rocksalt silver chloride (Fm-3m, No. 225) by PBE+D3(BJ) → unit-cell volume (Z = 4) 169.7 Å³
TlSe2Cl6 (C2/c, No. 15) by r2SCAN+rVV10 → unit-cell volume (36 atoms) 1072 Å³